DFT results

Task: estimate the GGA-PBEsol result for K₃BrI₂ (Imm2) (remark: doubtful).
Answer: hole mass (harmonic mean over directions) 5.074 m_e

Task: estimate the GGA-PBEsol result for ordered Cs₀.₅Rb₀.₅Ga₀.₅In₀.₅O₂ (P2/m).
Answer: hole mass (harmonic mean over directions) 1.349 m_e, shear modulus (Hill average) 43.63 GPa, Young's modulus (Hill average) 114.4 GPa, Poisson's ratio (Hill average) 0.311 and longitudinal speed of sound in a polycrystal 4.957 km/s